DFT results

At the r²SCAN + SOC level, monoclinic MnGe2Br6 (space group C2/m) shows an E_MCA of 0.045 meV per magnetic atom.

According to r²SCAN + SOC, orthorhombic FeCoPt2 (space group Pmm2) has an E_MCA of 0.15 meV per magnetic atom, a magnetic hardness parameter √(K/(μ₀M_s²)) of 0.81, a theoretical maximum energy product of 336 kJ/m³ and a spin magnetisation of 1.30 T.

At the r²SCAN + SOC level, monoclinic Ni3RhZn (space group P21/m) shows an E_MCA of 0.029 meV per magnetic atom, a magnetic hardness parameter √(K/(μ₀M_s²)) of 1.39, a theoretical maximum energy product of 42 kJ/m³ and a spin magnetisation of 0.46 T.

According to r²SCAN + SOC, orthorhombic Cs2MnSnTe4 (space group Fddd) has an E_MCA of 0.035 meV per magnetic atom.